When Sr3Mg4Si4 (Immm) is calculated with r²SCAN, the elastic constant C11 is 107 GPa, the elastic constant C12 is 32.9 GPa, the elastic constant C13 is 17.0 GPa, the elastic constant C22 is 89.9 GPa, the elastic constant C23 is 19.3 GPa and the elastic constant C33 is 125 GPa.
When C13H7CdNO5 (P-1) is calculated with r2SCAN+rVV10, the elastic constant C44 is 23.3 GPa, the elastic constant C55 is 16.0 GPa, the elastic constant C66 is 21.5 GPa, the elastic constant C14 is -20.3 GPa, the elastic constant C15 is 12.9 GPa and the elastic constant C16 is -16.3 GPa.
We ran r²SCAN on Zr4MnPd (P4/mcc) and found that its elastic constant C11 is 138 GPa, its elastic constant C12 is 103 GPa, its elastic constant C13 is 79.0 GPa, its elastic constant C33 is 170 GPa, its elastic constant C44 is 23.1 GPa and its elastic constant C66 is 7.9 GPa.
When Y4AsP2 (Cmcm) is calculated with r²SCAN, the elastic constant C11 is 155 GPa, the elastic constant C12 is 53.6 GPa, the elastic constant C13 is 38.4 GPa, the elastic constant C22 is 129 GPa, the elastic constant C23 is 57.8 GPa and the elastic constant C33 is 135 GPa.
We ran r2SCAN+rVV10 on Sn4GeS6 (Cc) (remark: elastically unstable) and found that its elastic constant C44 is 8.3 GPa, its elastic constant C55 is 6.1 GPa, its elastic constant C66 is 0.8 GPa, its elastic constant C15 is -1.6 GPa, its elastic constant C25 is 4.3 GPa and its elastic constant C35 is 6.8 GPa.
When ScMgPd (P-62m) is calculated with r²SCAN, the elastic constant C11 is 105 GPa, the elastic constant C12 is 77.9 GPa, the elastic constant C13 is 78.8 GPa, the elastic constant C33 is 96.7 GPa and the elastic constant C44 is 25.6 GPa.
When Hf2Pd2GaSb (I-42d) is calculated with r²SCAN, the elastic constant C11 is 196 GPa, the elastic constant C12 is 109 GPa, the elastic constant C13 is 107 GPa, the elastic constant C33 is 194 GPa, the elastic constant C44 is 73.8 GPa and the elastic constant C66 is 73.7 GPa.
We ran r²SCAN on Fe5GeB2 (I4/mcm) and found that its elastic constant C11 is 335 GPa, its elastic constant C12 is 148 GPa, its elastic constant C13 is 135 GPa, its elastic constant C33 is 270 GPa, its elastic constant C44 is 145 GPa and its elastic constant C66 is 123 GPa.